[r²SCAN+rVV10] lutetium oxybromide (P4/nmm): convex hull distance ΔE_hull = 13 meV/atom, atomisation energy per atom = 6.15 eV atom⁻¹, D_calc = 7.74 g/cc
[DFT-r2SCAN] Fr2AgBiBr3Cl3 (Fmm2) (remark: doubtful: the cell and its end members may not have kept one structure): ΔE_mix vs. Fm-3m Fr2AgBiCl6 and Fm-3m Fr2AgBiBr6 = 4.891 meV/atom
[DFT-r2SCAN] BaAu2Se2 (I41/amd): magnetization M = 0.00 μB/atom
[DFT-r2SCAN] CaRh2As2 (P4/nmm): Vzz at the Ca nucleus = 0.56 ×10²¹ V/m², calcium electric field gradient (EFG) asymmetry parameter = 0.00, abs(CQ) for Ca = 0.549 MHz, highest-frequency Ca NQR line = 0.118 MHz
[DFT-HSE06] CdZnGeSe4 (I-4): computed energy gap = 1.84 eV
[HSE06 + SOC] interface of In0.125Al0.5Ga0.375P with InxAl1−xP (x = 0.875) (substrate: GaAs(001)): conduction band offset of In0.875Al0.125P with respect to In0.125Al0.5Ga0.375P = 0.00111 eV, valence band offset of In0.125Al0.5Ga0.375P with respect to In0.875Al0.125P = -0.213 eV, computed band gap Eg of In0.125Al0.5Ga0.375P = 1.93 eV, computed band gap Eg of In0.875Al0.125P = 1.72 eV
[DFT-HSE06] LiBeSb (P63mc): n-type DOS effective mass md* at the HSE06 level = 2.45 mₑ, Nv*K* (electrons, HSE06) = 15.0, effective mass m* of electrons along the axis of smallest mass from the HSE06 hybrid functional = 0.30 mₑ, me* (HSE06, heaviest direction) = 1.46 mₑ, min[E_CB2(k) − E_CB1(k)] for k near the CBM (HSE06) = 0.06 eV, assured HSE06 conduction-band complexity factor = 15.0
[DFT-r2SCAN] CaCrH5 (Pnma): shortest Cr–H bond length = 1.66 Å, shortest Ca–H bond length = 2.36 Å
[DFT-HSE06] (001)-oriented beta-germanium diselenide surface, top layer 3 Se, then 2 Se, from the bulk band edges: surface ionisation energy = 6.30 eV
[DFT-r2SCAN] Pt2GaSi (P21/m), neutral gallium-on-silicon antisite, 32-atom host supercell: avg. 1NN radial relaxation around the defect (+ outward, − inward) = 0.074 Å, largest host-atom relaxation distance = 0.115 Å
[DFT-r2SCAN] TiNbMo (P3m1): a-axis resistivity at 300 K = 36 uOhm cm, c-axis resistivity at 300 K = 22 uOhm cm
[r²SCAN+rVV10] TlUSe2Cl (P21/m): b-axis hole mass mh,b = 0.91 mₑ
[DFT-r2SCAN] Hf2As2TeS (Imm2): L* = 70, redness (a*) = 1, b* coordinate in CIELAB colour space = 1, chroma C* = 1
[r²SCAN+rVV10] CuZn(110) coating on Ti-terminated 211 MAX-type Ti2SC(0001): work of separation = 3.82 J/m2, work of adhesion Wad (at most 2γ_metal) = 3.23 J/m2, Young contact angle θY = 0 degrees, film–substrate separation = 2.29 Å
[r²SCAN+U] Sr3Cr2TiO9 (C2): phonon free energy at 50 K = 62 meV/atom, phonon free energy at 100 K = 60 meV/atom, phonon free energy at 200 K = 51 meV/atom, phonon free energy at 298 K = 34 meV/atom, phonon free energy at 600 K = -55 meV/atom, phonon free energy at 1000 K = -229 meV/atom
[DFT-r2SCAN] amorphous W61Si39 (at.%) (remark: a learned potential made the glass; this method failed its lab check): thermal conductivity at 600 K = 8.59 W/(m K)